With r2SCAN meta-GGA, we obtain for tetragonal CdDy2Ge2 (space group P4/mbm) an elastic constant (C11) of 123 GPa, an elastic constant (C12) of 57.6 GPa, an elastic constant (C13) of 61.0 GPa, an elastic constant (C33) of 139 GPa, an elastic constant (C44) of 76.9 GPa and an elastic constant (C66) of 60.9 GPa.
With r2SCAN+rVV10, we obtain for triclinic C11H5F4NO (space group P-1) an elastic constant (C45) of -8.2 GPa, an elastic constant (C46) of 7.8 GPa and an elastic constant (C56) of -2.9 GPa.
Calculations on orthorhombic ordered Ba0.75Sr0.25O (space group Cmmm) with r2SCAN meta-GGA yield an elastic constant (C11) of 133 GPa, an elastic constant (C12) of 48.6 GPa, an elastic constant (C13) of 56.5 GPa, an elastic constant (C22) of 141 GPa, an elastic constant (C23) of 48.2 GPa and an elastic constant (C33) of 131 GPa.
With r2SCAN meta-GGA, we obtain for tetragonal Mg4PdRh3 (space group I4/mmm) an elastic constant (C11) of 214 GPa, an elastic constant (C12) of 62.4 GPa, an elastic constant (C13) of 90.7 GPa, an elastic constant (C33) of 187 GPa, an elastic constant (C44) of 75.1 GPa and an elastic constant (C66) of 46.1 GPa.
With r2SCAN meta-GGA, we obtain for monoclinic Co2La4Mg5 (space group P2/m) an elastic constant (C11) of 56.2 GPa, an elastic constant (C12) of 26.0 GPa, an elastic constant (C13) of 24.3 GPa, an elastic constant (C22) of 55.0 GPa, an elastic constant (C23) of 30.6 GPa and an elastic constant (C33) of 60.3 GPa.
With r2SCAN meta-GGA, we obtain for triclinic BaNpO4(OH)·H2O (space group P-1) an elastic constant (C24) of -2.4 GPa, an elastic constant (C25) of 10.2 GPa, an elastic constant (C26) of 0.0 GPa, an elastic constant (C34) of -5.7 GPa, an elastic constant (C35) of -2.8 GPa and an elastic constant (C36) of -2.9 GPa.
With r2SCAN meta-GGA, we obtain for monoclinic LiO8W2Yb (space group P2/c) an elastic constant (C11) of 208 GPa, an elastic constant (C12) of 66.0 GPa, an elastic constant (C13) of 80.4 GPa, an elastic constant (C22) of 124 GPa, an elastic constant (C23) of 65.8 GPa and an elastic constant (C33) of 189 GPa.
Calculations on monoclinic C3La2MoW (space group Cm) with r2SCAN meta-GGA yield an elastic constant (C44) of 82.4 GPa, an elastic constant (C55) of 88.7 GPa, an elastic constant (C66) of 86.6 GPa, an elastic constant (C15) of 7.8 GPa, an elastic constant (C25) of 9.2 GPa and an elastic constant (C35) of 37.1 GPa.
Calculations on orthorhombic InNiRuSc (space group Pmmm) with r2SCAN meta-GGA yield an elastic constant (C11) of 221 GPa, an elastic constant (C12) of 118 GPa, an elastic constant (C13) of 120 GPa, an elastic constant (C22) of 226 GPa, an elastic constant (C23) of 92.1 GPa and an elastic constant (C33) of 251 GPa.
With r2SCAN meta-GGA, we obtain for orthorhombic BaFe2OS2 (space group Pmmn) an elastic constant (C11) of 102 GPa, an elastic constant (C12) of 36.0 GPa, an elastic constant (C13) of 29.0 GPa, an elastic constant (C22) of 89.0 GPa, an elastic constant (C23) of 44.7 GPa and an elastic constant (C33) of 83.2 GPa.
With r2SCAN meta-GGA, we obtain for monoclinic P2SSe3Y6 (space group C2/m) an elastic constant (C44) of 86.2 GPa, an elastic constant (C55) of 47.6 GPa, an elastic constant (C66) of 41.5 GPa, an elastic constant (C15) of 21.2 GPa, an elastic constant (C25) of -11.1 GPa and an elastic constant (C35) of -8.5 GPa.
With r2SCAN meta-GGA, we obtain for monoclinic KO12P4Y (space group P2_1) an elastic constant (C44) of 31.8 GPa, an elastic constant (C55) of 54.0 GPa, an elastic constant (C66) of 42.7 GPa, an elastic constant (C15) of -8.6 GPa, an elastic constant (C25) of -13.5 GPa and an elastic constant (C35) of 3.1 GPa.